{"compound": "PtAgTe4", "space_group": "#12", "method": "r2SCAN+rVV10", "energy above the convex hull [meV/atom]": 30, "cohesive energy of the solid [eV atom⁻¹]": 3.42, "electronic DOS g(EF) [per eV per atom]": 0.44, "bare electronic specific heat coefficient γ [mJ/(mol K²)]": 6.24, "crystal density [g/cm³]": 8.78, "formation enthalpy with spin-orbit coupling [eV atom⁻¹]": -0.192}
{"compound": "Cr2WTa", "space_group": "#225", "system": "(110) surface, 6.4-Å-thick slab", "method": "PBEsol+DMFT", "coefficient of the T-linear term in the electronic heat capacity [mJ/(mol K²)]": 21.400}
{"compound": "TiC", "space_group": "#194", "system": "at a pressure of 4 GPa", "method": "PBEsol+DMFT", "coefficient of the T-linear term in the electronic heat capacity [mJ/(mol K²)]": 1.364, "measured": "TiC (B1 (NaCl type), Fm-3m) at ambient pressure: Sommerfeld coefficient 0.51 mJ/(mol K²)"}
{"compound": "NiCu2Sn2Sb2", "space_group": "Cm", "method": "PBEsol+DMFT", "coefficient of the T-linear term in the electronic heat capacity [mJ/(mol K²)]": 6.937}
{"compound": "Cu3DyBa2O7", "space_group": "#47", "method": "r2SCAN", "energy above the convex hull [meV/atom]": 9, "electronic DOS g(EF) [per eV per atom]": 0.19, "bare electronic specific heat coefficient γ [mJ/(mol K²)]": 6.0, "crystal density [g/cm³]": 7.16, "non-4f contribution to the total magnetic moment [μB per formula unit]": 0.00}
{"compound": "ZrPtGe", "space_group": "F-43m", "method": "r2SCAN, harmonic", "high-to-low edge ratio of the lowest-lying vibrational band gap at the r2SCAN level (1 if no gap opens)": 1.11, "zero-point energy (r2SCAN) [meV/atom]": 30.4, "r2SCAN vibrational entropy at 298 K [J/(mol K)]": 99.9}
{"compound": "CoMnBaP2", "space_group": "#119", "method": "PBEsol+DMFT", "coefficient of the T-linear term in the electronic heat capacity [mJ/(mol K²)]": 9.530}
{"compound": "AlMn2YC", "space_group": "#63", "method": "r2SCAN", "energy above the convex hull [meV/atom]": 75, "cohesive energy of the solid [eV atom⁻¹]": 4.63, "electronic DOS g(EF) [per eV per atom]": 0.32, "bare electronic specific heat coefficient γ [mJ/(mol K²)]": 3.80, "crystal density [g/cm³]": 5.15}
{"compound": "CrTeS", "space_group": "P3m1", "method": "r2SCAN+rVV10", "constant-volume heat capacity at 50 K [J/(mol K)]": 23.1, "constant-volume heat capacity at 100 K [J/(mol K)]": 44.7, "constant-volume heat capacity at 200 K [J/(mol K)]": 63.3, "constant-volume heat capacity at 298 K [J/(mol K)]": 69.0, "constant-volume heat capacity at 600 K [J/(mol K)]": 73.2, "constant-volume heat capacity at 1000 K [J/(mol K)]": 74.4}
{"compound": "Mg2AsN3", "space_group": "#36", "method": "r2SCAN", "phonon entropy Sph(50 K) [J/(mol K)]": 2.4, "phonon entropy Sph(100 K) [J/(mol K)]": 14.4, "phonon entropy Sph(200 K) [J/(mol K)]": 50.4, "phonon entropy Sph(298 K) [J/(mol K)]": 85.8, "phonon entropy Sph(600 K) [J/(mol K)]": 170.4, "phonon entropy Sph(1000 K) [J/(mol K)]": 241.8}
{"compound": "Ag3Mg2SbO6", "space_group": "P3112", "method": "r2SCAN", "average atomic volume at 300 K [Å3/atom]": 13.07, "density at 300 K [g/cm³]": 6.24, "bulk modulus without zero-point or thermal effects [GPa]": 116, "B(0 K) [GPa]": 113, "B(300 K) [GPa]": 111, "Cp at 300 K [J/(mol K)]": 238}
{"compound": "LiBa2NpS6", "space_group": "C2/m", "method": "r2SCAN+rVV10", "energy above the convex hull [meV/atom]": 145, "cohesive energy of the solid [eV atom⁻¹]": 4.64, "electronic DOS g(EF) [per eV per atom]": 0.43, "bare electronic specific heat coefficient γ [mJ/(mol K²)]": 10.2, "crystal density [g/cm³]": 4.85, "formation enthalpy with spin-orbit coupling [eV atom⁻¹]": -1.710}